* ZrPd4Au3 [I4/mmm]: r2SCAN DOS at the Fermi level (SOC included) 0.49 per eV per atom
* monoclinic Ni(NH₃)₂Br₂ [C2/m]: HSE06 largest absolute integrated magnetization in any Ni atomic sphere 1.63 Bohr magnetons